Calculations on In2 K1 O2 Tl1 [No. 8] with DFT-r2SCAN yield a mean distance from the Tl site to its 3 nearest neighbours of 3.074 Å.